Calculated properties

compound, symmetry, functional, result
Na2Er(CO3)(PO4), P21/m, PBE0, cell volume (Z = 2) 332.4 Å³
Ba3OTe2, P-3m1, OFR2, cell volume (6 atoms) 200.6 Å³